At the r2SCAN level, nickel iridium boride (NiIrB) [Fdd2] shows a distance to the convex hull of 24 meV per atom, a cohesive energy E_c of 6.21 eV/atom, a total density of states (TDOS) at E_F of 0.57 per eV per atom, a bare Sommerfeld coefficient of 4.05 mJ/(mol K²), a D_calc of 13.02 g/cm3 and a formation energy with SOC of -0.212 eV/atom.
According to r2SCAN, intermetallic Y₂VIr₃ [R-3m] has a distance to the convex hull of 0.0 meV per atom, a cohesive energy E_c of 6.59 eV/atom, a total density of states (TDOS) at E_F of 0.56 per eV per atom, a bare Sommerfeld coefficient of 7.92 mJ/(mol K²), a D_calc of 12.57 g/cm3 and a formation energy with SOC of -0.879 eV/atom.
At the r2SCAN level, intermetallic La₂PtAgZn [P2₁/m] shows a distance to the convex hull of 60 meV per atom, a cohesive energy E_c of 4.24 eV/atom, a total density of states (TDOS) at E_F of 0.75 per eV per atom, a bare Sommerfeld coefficient of 8.85 mJ/(mol K²), a D_calc of 8.61 g/cm3 and a formation energy with SOC of -0.653 eV/atom.
According to r2SCAN+rVV10, intermetallic Ba₂ZnBi₆ [C2/m] has a distance to the convex hull of 85 meV per atom, a cohesive energy E_c of 2.84 eV/atom, a total density of states (TDOS) at E_F of 0.47 per eV per atom, a bare Sommerfeld coefficient of 10.08 mJ/(mol K²), a D_calc of 9.05 g/cm3 and a formation energy with SOC of -0.478 eV/atom.